Lu$_2$BiPO$_6$ [No. 160] by MACE-MPA-0+D3(BJ) (machine-learned potential) -> volume of the conventional unit cell (hexagonal axes, 30 atoms) 493.9 Å³, volume per atom 16.46 Å³
HfZrC$_2$ [No. 8] by PBE -> unit-cell volume 307.3 Å³, number of formula units Z 6, volume per atom 12.80 Å³
Zr$_2$P$_3$S [No. 99] by r2SCAN+rVV10 -> conventional cell volume (6 atoms) 101.2 Å³, volume per atom 16.87 Å³
Be$_2$SeS [No. 156] by HSE06 -> conventional cell volume (12 atoms) 188.2 Å³
ZrTe$_2$ [No. 205] by r2SCAN+rVV10 -> volume of the unit cell 362.3 Å³, number of atoms in the cell 12
VSi$_4$C$_4$Sn [No. 8] by PBEsol -> conventional cell volume 238.9 Å³, number of formula units Z 2
BaNd$_2$O$_4$ [No. 62] by r²SCAN -> unit cell volume (28 atoms) 481.6 Å³
L12 Ni$_3$Ge [No. 221] by rVV10 -> volume of the conventional unit cell (4 atoms) 46.65 Å³